r²SCAN gives Hf₂Si (space group No. 140) a unit cell volume of 222.4 Å³ and a number of formula units Z of 4.

GGA-PBEsol predicts that BeCd₂S₂Se (space group No. 107) has a conventional cell volume of 223.6 Å³ and a number of formula units Z of 2.

GGA-PBEsol predicts that SiZrO₄ (space group No. 115) has a unit cell volume of 60.10 Å³ and a number of formula units Z of 1.

BEEF-vdW gives CaPdNiP2 (space group F222) a cell volume (20 atoms) of 318.2 Å³.